Simulation summary

[r²SCAN] GdVO4 (I41/amd): elastic constant (C11) = 241 GPa, elastic constant (C12) = 45.6 GPa, elastic constant (C13) = 85.7 GPa, elastic constant (C33) = 313 GPa, elastic constant (C44) = 45.9 GPa, elastic constant (C66) = 14.4 GPa
[r2SCAN+D3(BJ)] I2PdSe6 (P-1), two-dimensional crystal, 1 ML: surface electron affinity = 4.51 eV
[r²SCAN] Y2RhAu (Amm2): interband ε2 (3 eV) = 12, interband ε2 (5 eV) = 5.3
[r2SCAN with HSE06 band edges] PtIn2 on a ZnO(0001) substrate (remark: this method failed its lab check): electron barrier = -0.47 eV, hole barrier = 2.97 eV
[r²SCAN] CsHfBr3 (P63/mmc): volume = 32.8 Å³ per atom
[r²SCAN] TbAs (Fm-3m): states at the Fermi level per eV per atom of its element (Tb 5d) = 0.085, states at the Fermi level per eV per atom of its element (As 4s) = 0.00, states at the Fermi level per eV per atom of its element (As 4p) = 0.078
[MACE-MPA-0 (machine-learned potential)] BaSn2Te4Tl2 (C2/m): volume = 38.2 Å³ per atom
[r²SCAN] IrMnTi2 (P4/mmm): field gradient Vzz (Ti) = 0.07 ×10²¹ V/m², field gradient's asymmetry (Ti) = 0.00, quadrupole coupling size (Ti) = 0.391 MHz, highest NQR line (Ti) = 0.084 MHz, field gradient Vzz (Mn) = 2.94 ×10²¹ V/m², field gradient's asymmetry (Mn) = 0.00